formula, symmetry, case, method, remark, enthalpy of formation [eV per atom]
Ag2ScF6, Pnnm, -, r2SCAN, -, -2.53
HfZrB₄, Pmma, 2:2 superlattice, MS2, doubtful: it includes the strain energy of another functional's geometry, -1.03